compound; symmetry; functional; result
Mo8W2Ta; C2/m; r2SCAN meta-GGA; unit cell volume (22 atoms) 349.1 Å³
Hg2AgO2Cl; P6222; r2SCAN+rVV10; "unit cell volume 353.2 Å³; number of atoms in the cell 18"
IrW; P4/mmm; RPBE; "cell volume 30.62 Å³; number of formula units Z 1"
C18H4Cl4As4S4; P-1; r2SCAN+D3(BJ)-ATM; unit cell volume (Z = 1) 548.8 Å³
ScAg2; I4/mmm; r2SCAN+rVV10; "unit-cell volume 109.6 Å³; number of atoms in the cell 6; volume per atom 18.27 Å³"
Al2AgNi; R-3m; WC; cell volume (hexagonal axes, Z = 3) 171.8 Å³
C9H17NO3; P21; r2SCAN+rVV10; cell volume V (Z = 2) 483.6 Å³
NiMo3Nb4; Pmmm; HSE06 hybrid DFT; "unit cell volume 127.8 Å³; number of atoms in the cell 8"
KAsSe2; Cc; HSE06 hybrid DFT; cell volume V (32 atoms) 1072 Å³
Pb2AgLiS3; Cm; HSE12s+SOC; "cell volume 341.8 Å³; number of atoms in the cell 14; volume per atom 24.41 Å³"
Sn2Mn6B; P-62m; r2SCAN meta-GGA; unit cell volume (Z = 1) 134.0 Å³
HgCdTe2; Fdd2; Stillinger-Weber (force field); cell volume V (32 atoms) 1083 Å³